DFT results

- SrCoGe2O6 (space group C2/c): r²SCAN+U average cobalt spin moment with its induced spin polarisation included 3 μB
- monoclinic calcium iron fluoride (CaFeF₅) (space group #14): r²SCAN+U average iron spin moment with its induced spin polarisation included 5 μB
- VPO4·H2O (space group C2/c): r²SCAN+U average vanadium spin moment with its induced spin polarisation included 2 μB
- orthorhombic intermetallic Ti₂Mn₂Sn (space group #65): r²SCAN average manganese spin moment with its induced spin polarisation included 2.04 μB
- RbKFe2Cl6 (space group C2/c): r²SCAN+U+rVV10 average iron spin moment with its induced spin polarisation included 4 μB
- monoclinic scandium hafnium cobalt silicide (ScHfCoSi₂) (space group #12): r²SCAN average cobalt spin moment with its induced spin polarisation included 0.55 μB
- trigonal CsRuP₂O₈ (space group #147): r²SCAN average ruthenium spin moment with its induced spin polarisation included 3 μB
- monoclinic AgSb₂O₆ (space group #12): r²SCAN average silver spin moment with its induced spin polarisation included 0.85 μB